Calculated properties

Formula, Symmetry, Case, Theory, Remark, Energy of H2's fragments side by side in r2SCAN [eV]
Zr3ZnN, Cmcm, (130) surface, r2SCAN, "on (130), next to Zn and Zr", -1.79
WFeB, "Pnma, no. 62", (210) surface plane, r2SCAN, "on (210), next to B, Fe and W", -1.12